Simulation summary

InAl2F7 [Pmc21], (100) surface
functional: r²SCAN
surface ionization potential (IP): 4.75 eV

SnZn3K2P4 [Cm]
functional: r2SCAN+rVV10
density ρ: 3.80 g/cm³
E_hull (compound itself excluded from the hull): 7 meV atom⁻¹
atomisation energy per atom: 2.90 eV atom⁻¹

AuPd3Mg [C2/c]
functional: r²SCAN
real relative permittivity (n² − k²) at 633 nm: -7.3
ε_2 at 633 nm: 19

Nb2Ru [P-3m1]
functional: GGA-PBEsol
bulk elastic modulus: 236 GPa